Compound	Space group	Method	Result
tetragonal PdRb2H4	I4/mmm	SevenNet-l3i5 (machine-learned potential)	unit cell volume (14 atoms) 309.3 Å³; volume per atom 22.10 Å³
BaYb2CoO5	Pnma	r²SCAN+U	volume of the unit cell (Z = 4) 481.3 Å³
orthorhombic W2VSi6	Immm	PET-OMat-S (machine-learned potential)	volume of the conventional unit cell 241.8 Å³; number of formula units Z 2; volume per atom 13.43 Å³
Cd5S3SeTe	R3m	PET-OMat-S (machine-learned potential)	volume of the conventional unit cell (hexagonal axes, 30 atoms) 862.9 Å³
orthorhombic calcium chloride	Pnnm	HSE06 hybrid DFT	volume of the unit cell (Z = 2) 172.6 Å³; volume per atom 28.77 Å³
orthorhombic ordered Mg0.5Zn0.5O	Pmn2_1	revPBE+D3(BJ)	unit-cell volume (16 atoms) 191.7 Å³
monoclinic Se3S2	Cc	r²SCAN+rVV10	unit cell volume (20 atoms) 649.4 Å³; volume per atom 32.47 Å³
tetragonal TmNaO2	I4_1/amd	MACE-MPA-0 (machine-learned potential)	cell volume V 214.6 Å³; number of atoms in the cell 16
Cd2ZnSeTe2	P3m1	Stillinger-Weber (force field)	cell volume 357.4 Å³; number of atoms in the cell 12
tetragonal germanium diselenide	I-42d	MACE-MPA-0 (machine-learned potential)	unit cell volume 345.6 Å³; number of atoms in the cell 12
C6H2B2Cl2Se4	P-1	r²SCAN+D4	volume of the unit cell (16 atoms) 309.1 Å³; volume per atom 19.32 Å³
monoclinic B5N2Sb2As	C2	PET-MAD-S 1.6 (machine-learned potential)	conventional cell volume (Z = 2) 232.4 Å³; volume per atom 11.62 Å³
hexagonal GaKGe	P6_3/mmc	HSE06 hybrid DFT	unit-cell volume (Z = 2) 171.5 Å³
rhombohedral AlY2Sc2N5	R3m	PET-OMat-S+D3(BJ) (machine-learned potential)	unit-cell volume (hexagonal axes, Z = 3) 355.7 Å³
Sc8Zn	I4/mmm	r2SCAN meta-GGA	cell volume 425.7 Å³; number of formula units Z 2
KIrS2	R-3m	DFT (PBEsol)	unit cell volume (hexagonal axes) 281.7 Å³; number of atoms in the cell 12
monoclinic ordered PbZr0.5Ti0.5O3	Cm	r2SCAN meta-GGA	volume of the conventional unit cell (20 atoms) 276.3 Å³
trigonal Rh9V2Hf	P-3m1	HSE06 hybrid DFT	unit-cell volume (12 atoms) 165.2 Å³
rhombohedral Li2MgC2O6	R-3	r2SCAN meta-GGA	cell volume V (hexagonal axes, 33 atoms) 299.6 Å³; volume per atom 9.080 Å³
trigonal Zr2O	P-3m1	mBEEF	unit cell volume (3 atoms) 47.97 Å³; volume per atom 15.99 Å³
rhombohedral AlW2Ti2C3	R-3m	r2SCAN meta-GGA	conventional cell volume (hexagonal axes, 48 atoms) 556.3 Å³; volume per atom 11.59 Å³
trigonal ordered Ga0.5Al1.5NP	P3m1	r²SCAN+SOC	unit cell volume 122.6 Å³; number of atoms in the cell 8; volume per atom 15.33 Å³
Ca2InIO6	R3	LC-ωPBE	volume of the conventional unit cell (hexagonal axes, 30 atoms) 460.5 Å³
cubic SnRhFe	F-43m	r2SCAN meta-GGA	cell volume 218.4 Å³; number of formula units Z 4; volume per atom 18.20 Å³
rhombohedral Ga7PSb6	R3m	DFT (PBE)	volume of the conventional unit cell (hexagonal axes, Z = 3) 1203 Å³
trigonal Sn2GeSi5	P3m1	PET-MAD-S 1.6 (machine-learned potential)	volume of the conventional unit cell 188.7 Å³; number of formula units Z 1
SrNi2Ge2	I4/mmm	PET-OMat-S (machine-learned potential)	unit cell volume (Z = 2) 180.8 Å³; volume per atom 18.08 Å³
orthorhombic Ga5As4Bi	Imm2	r2SCAN meta-GGA	conventional cell volume 487.7 Å³; number of formula units Z 2
orthorhombic GaIn2As2Sb	Imm2	DFT (PBE)	volume of the conventional unit cell (12 atoms) 357.4 Å³
Li6BN3	R-3c	DFT (PBE)	conventional cell volume (hexagonal axes, Z = 6) 498.6 Å³; volume per atom 8.310 Å³
hexagonal zinc telluride	P6_3mc	SevenNet-l3i5+D3(BJ) (machine-learned potential)	conventional cell volume 340.0 Å³; number of formula units Z 6
Zn2SeO	P-4m2	MACE-MPA-0 (machine-learned potential)	cell volume 136.8 Å³; number of formula units Z 2